First-principles data

Sn5Te6 (R-3m) | vdW-DF-cx | unit cell volume (hexagonal axes): 1051 Å³ | number of formula units Z: 3